formula & symmetry & theory & remark & result \\
\hline
LiScZrCoCu2Al3 & Pm & r2SCAN+rVV10 & - & unit cell volume (9 atoms) 140.3 Å³; volume per atom 15.59 Å³ \\
NiAs-type NbS & P63/mmc & PET-OMAD-S (machine-learned potential) & doubtful: it relaxed to a cell whose proportions differ from the given one's by over 8% & volume of the conventional unit cell 61.72 Å³; number of formula units Z 2 \\